Simulation summary

At the TPSS level, 6H-carborundum [P6<sub>3</sub>mc] shows a cell volume of 124.7 Å³ and a number of formula units Z of 6.

At the PBE+D3(BJ) level, GaBNP [P-6m2] shows a cell volume (Z = 1) of 59.51 Å³.

At the PET-OMat-S (machine-learned potential) level, B6 La1 Y2 [R-3m] shows a cell volume (hexagonal axes, Z = 3) of 345.2 Å³.

According to MACE-MPA-0 (machine-learned potential), LuGeS [P4/nmm] has a cell volume (Z = 2) of 116.2 Å³ and a volume per atom of 19.36 Å³.

According to GGA-PBEsol, U3ReO12 [Im-3m] has a cell volume (32 atoms) of 531.9 Å³.

At the GGA-PBEsol level, Cu2W2O7 [P-1] shows a cell volume (Z = 2) of 265.4 Å³ and a volume per atom of 12.07 Å³.

At the r²SCAN level, BaSe3 [Cmcm] shows a cell volume (16 atoms) of 548.9 Å³ and a volume per atom of 34.31 Å³.

According to r²SCAN+rVV10, Al1 N2 Sc1 [P6<sub>3</sub>mc] has a cell volume of 90.08 Å³ and a number of formula units Z of 2.

At the SG4 level, Al4 As3 Ga1 N2 [I-4m2] shows a cell volume of 340.6 Å³ and a number of atoms in the cell of 20.

At the r²SCAN level, B6 C1 [Cmcm] shows a cell volume of 432.9 Å³, a number of formula units Z of 8 and a volume per atom of 7.730 Å³.

At the PBE0 level, cubic Laves phase LuAl<sub>2</sub> shows a cell volume of 463.4 Å³ and a number of formula units Z of 8.

At the PET-MAD-S 1.6 (machine-learned potential) level, clausthalite (lead monoselenide) shows a cell volume (Z = 4) of 236.7 Å³.

At the HSE level, Pd5SnAs2 [Immm] shows a cell volume of 269.0 Å³, a number of atoms in the cell of 16 and a volume per atom of 16.81 Å³.

According to rVV10, 2H-chromium disulfide has a cell volume (Z = 2) of 100.8 Å³ and a volume per atom of 16.81 Å³.

According to PBEsol+D3, AlBNAs [R3m] has a cell volume (hexagonal axes) of 147.3 Å³ and a number of formula units Z of 3.

At the r²SCAN level, F4 Tl2 V1 [I4/mmm] shows a cell volume of 239.1 Å³ and a number of atoms in the cell of 14.

According to r²SCAN, Ir2 Ti3 Zn2 [Cmmm] has a cell volume of 208.2 Å³ and a number of atoms in the cell of 14.

According to PET-MAD-S 1.6 (machine-learned potential), Ge2 Pb2 S1 Se1 Te2 [Pm] (remark: doubtful: the cells may differ in a second way, such as a distortion that only some of them made, so their differences needn't come from the stated change) has a cell volume of 235.2 Å³ and a number of atoms in the cell of 8.

According to r²SCAN+rVV10, Fe<sub>2</sub>S<sub>3</sub> (diiron trisulfide) [Cmc2<sub>1</sub>] has a cell volume (Z = 4) of 413.2 Å³.

At the r²SCAN+D4 level, Sb2 Se1 [P-3m1] shows a cell volume (Z = 3) of 263.2 Å³.

According to PET-OMAD-S (machine-learned potential), B1 Ga4 In3 N8 [P3m1] has a cell volume of 195.6 Å³, a number of atoms in the cell of 16 and a volume per atom of 12.23 Å³.

At the r²SCAN level, Fe1 Pt2 Rh1 [I4/mmm] shows a cell volume of 114.9 Å³ and a number of formula units Z of 2.

According to r²SCAN-L, Ag1 Al1 Sr2 [Fm-3m] has a cell volume (Z = 4) of 487.7 Å³ and a volume per atom of 30.48 Å³.

At the GGA-PBE level, As1 V1 Zr1 [I4/mmm] shows a cell volume (Z = 4) of 201.4 Å³ and a volume per atom of 16.78 Å³.

At the MACE-MPA-0 (machine-learned potential) level, Co1 Pd1 [P4/mmm] (remark: not the ground state) shows a cell volume (2 atoms) of 27.40 Å³.

At the LDA level, Ag1 Ba1 Ge1 [P-6m2] shows a cell volume of 80.36 Å³, a number of formula units Z of 1 and a volume per atom of 26.79 Å³.

According to PET-MAD-S 1.6 (machine-learned potential), Ti2Pt2GeSn [R3m] has a cell volume (hexagonal axes) of 336.5 Å³ and a number of formula units Z of 3.

At the LDA level, Cs4AgI3 [Cmmm] shows a cell volume (16 atoms) of 825.1 Å³ and a volume per atom of 51.57 Å³.

At the rev-vdW-DF2 level, Hf2 Se6 Ti1 [C2/m] shows a cell volume (Z = 2) of 427.9 Å³.

At the GGA-PBEsol level, RuInPb [Imma] shows a cell volume of 265.6 Å³ and a number of atoms in the cell of 12.

At the r²SCAN+rVV10 level, As1 Ga1 S1 Zn1 [R3m] shows a cell volume (hexagonal axes) of 252.4 Å³, a number of formula units Z of 3 and a volume per atom of 21.03 Å³.

According to r²SCAN, Co3 Ga1 Mg2 [R-3m] has a cell volume (hexagonal axes, 18 atoms) of 250.7 Å³ and a volume per atom of 13.93 Å³.